Simulation summary

r²SCAN run on Zr₅CBi₃ in P6₃/mcm, hexagonal finished: imaginary part of the interband dielectric function at 0.5 eV = 58, imaginary part of the interband dielectric function at 0.75 eV = 43, imaginary part of the interband dielectric function at 1 eV = 28, imaginary part of the interband dielectric function at 1.25 eV = 29, imaginary part of the interband dielectric function at 1.5 eV = 23, imaginary part of the interband dielectric function at 2 eV = 22
r²SCAN run on TiVN in P4/nmm, tetragonal finished: V/N = 11 A^3/atom
r²SCAN run on KBePaS₄ in P2₁/m, monoclinic finished: V/N = 23 A^3/atom
r²SCAN+rVV10 run on Sr₂MgSb₂ in Cmc2₁, orthorhombic, at T = 600 K finished: lattice thermal conductivity = 1.1 W/m-K, lattice thermal conductivity κl in the absence of isotopic disorder = 1.1 W/m-K, lattice thermal conductivity including grain-boundary scattering (100 nm grains) = 0.87 W/m-K, lattice thermal diffusivity αL = 0.86 mm²/s, ρc_v = 1.22 MJ/(m³ K), heat-capacity-weighted phonon–phonon linewidth in per cent of frequency = 3.5
r²SCAN+rVV10 run on La₄Y₃S₈ in C2/m, monoclinic finished: shear modulus = 43.9 GPa, E = 111 GPa, transverse contraction ratio = 0.26, density = 4.84 g/cm^3, bulk modulus = 77.9 GPa, universal anisotropy factor AU = 1.5
GGA-PBEsol run on Zr₂AlB₆ in R-3m, rhombohedral finished: ΔEf = -0.7 eV/atom
r²SCAN+rVV10 with HSE06 band edges run on Rb₂PtCl₆ in Fm-3m, cubic, Sr_Rb defect (remark: further charges may be stable) finished: unpaired electron count at charge +1 = 0.00, unpaired electron count at charge 0 = 1
optB88-vdW run on Ba₂CuAu in P6₃/mmc, hexagonal finished: ΔEf = -0.4 eV/atom
r²SCAN+rVV10 run on Sr₂Ca₃Sb₄ in P2₁/c, monoclinic, at T = 300 K finished: frequency at 50% cumulative lattice thermal conductivity for 100 nm grains = 39 cm-1, frequency at 90% cumulative lattice thermal conductivity for 100 nm grains = 100 cm-1
r²SCAN run on ordered SrAg₃In₀.₅Ga₀.₅ in C2/m, monoclinic finished: unscreened plasma energy of the conduction electrons = 3.92 eV, lowest of the three principal unscreened plasma energies = 3.66 eV, lowest plasmon energy = 7.93 eV, plasmonic FOM (−Re ε/Im ε) at 633 nm = 0.87, αs (opaque sample) = 28 %, luminous transmittance of a 10 nm thick film = 35 %
HSE06 with r²SCAN's spin-orbit shift run on bilayer with ZrSe₃ on top of Cu₂WS₄ finished: calculated Eg(Cu₂WS₄) = 2.48 eV, calculated Eg(ZrSe₃) = 1.22 eV
r²SCAN run on MgFe₂Al₉ in P6/mmm, hexagonal finished: electronic DOS at the Fermi energy = 0.31 per eV per atom
r²SCAN run on Ag₃OF₂ in C2/m, monoclinic finished: effective mass of holes along c* = 1.2 m_e, hole effective mass along the b axis = 2.8 m_e, hole eff. mass (a direction) = 8.4 m_e
r²SCAN run on Y₂Pt₃GaSn₄ in P-4m2, tetragonal finished: mean Bader effective charge QB of Y = 1.77 e, mean Bader effective charge QB of Pt = -1.53 e, mean Bader effective charge QB of Ga = 0.05 e, mean Bader effective charge QB of Sn = 0.25 e
AM05 run on In₂PbS₅ in P1, triclinic, same cell size and shape as In₂SnS₅ finished: calculated E_gap = 1.0 eV
r²SCAN run on Ti₆CN₃ in P2₁/m, monoclinic finished: mean Bader effective charge QB of Ti = 1.28 e, mean Bader effective charge QB of C = -2.06 e, mean Bader effective charge QB of N = -1.88 e
r²SCAN run on SrCa₂IrO₆ in P2₁/c, monoclinic, Ir-193 Moessbauer spectrometry finished: chemical isomer shift of Ir relative to iridium metal = 0.95 mm/s
TASK run on MgCd2Te3 in C2, +1.5% shear strain between [100] and [010] finished: electron effective mass m* = 0.14 m_e
r²SCAN run on NaLa2CuGa2Ta2O12 in P42/n, (001) surface (remark: may be polar) finished: γ_surf = 1.3 J m-2
r²SCAN run on Pt₅Al in Cmmm, orthorhombic finished: real relative permittivity (n² − k²) at 633 nm = -8.9, optical dielectric constant (imaginary part, 633 nm) = 30
r²SCAN run on Al2MoO4(SeO3)2 in Pnma finished: electron effective mass m* = 11.00 m_e
r²SCAN+rVV10 run on Hg3CdS4 in I-42m finished: incompressibility = 62 GPa
r²SCAN+rVV10 run on K₃Sc₃US₈ in R-3m, rhombohedral finished: E(VB) − E(VB−1) in the spin channel of the valence-band maximum = 0.03 eV
r²SCAN run on Na₃EuF₇ in Cm, monoclinic, Eu-151 Moessbauer spectrometry finished: Eu isomer shift δ (vs. EuF₃) = 9.7 mm/s